DFT results

r²SCAN + spin-orbit coupling run on NiRuRh2 (P4/mmm) finished: magnetization due to electron spin = 0.27 T
r²SCAN + spin-orbit coupling run on B-type Sc2O3 (C2/m), hole transport finished: S at carrier concentration 1e+18 cm⁻³ and T = 300 K = 589 uV/K, S at carrier concentration 1e+19 cm⁻³ and T = 300 K = 393 uV/K, S at carrier concentration 1e+20 cm⁻³ and T = 300 K = 211 uV/K, S at carrier concentration 1e+21 cm⁻³ and T = 300 K = 101 uV/K
DFT (r2SCAN) run on W2Pt2C (P-3m1), (0001) surface, slab: large finished: meta-GGA (r2SCAN) adsorption energy for *F = 0.20 eV
r²SCAN+U run on (11-1) NiP2O6 surface (C2/c), outermost layer O (out of PO), subsurface P, O, O (out of NiO), O and 2 O, from the bulk band edges finished: surface ionization energy = 9.57 eV